Calculated properties

DFT-r2SCAN predicts that Hg(OH)F in P212121 has a static dielectric constant κ of 8.8. DFT-PBEsol predicts that MgGa2Se4 in P-42m (remark: doubtful) has a static dielectric constant κ of 10.1. r2SCAN+rVV10 gives orthorhombic Ga₂SeS in Pnma a static dielectric constant κ of 8.4. DFT-PBEsol gives monoclinic Mg₄ZnS₂TeSe₂ in Cm a static dielectric constant κ of 8.0.